DFT results

Formula  Space group  Method  Result
TiCo2Ga5  I4/mmm  r²SCAN with spin–orbit coupling  m<sub>orb</sub>(Ti) for M ∥ c 0.000 Bohr magnetons; orbital moment μ<sub>L</sub> of Ti for spins parallel to the a axis -0.003 Bohr magnetons
CoNiPd3  P21/m  r²SCAN with spin–orbit coupling  Co orbital moment for magnetization along the b axis 0.082 Bohr magnetons; Ni orbital moment for magnetization along the b axis 0.068 Bohr magnetons
Ti<sub>4</sub>CoIn<sub>3</sub>  P4/mmm  r²SCAN with spin–orbit coupling  Co orbital moment for magnetization along the b axis 0.044 Bohr magnetons; m<sub>orb</sub>(Co) for M ∥ c 0.043 Bohr magnetons
ordered MnNi<sub>2</sub>Ga<sub>0.5</sub>Al<sub>0.5</sub>  P4/mmm  r²SCAN with spin–orbit coupling  m<sub>orb</sub>(Ni) for M ∥ c 0.036 Bohr magnetons; orbital moment μ<sub>L</sub> of Ni for spins parallel to the a axis 0.026 Bohr magnetons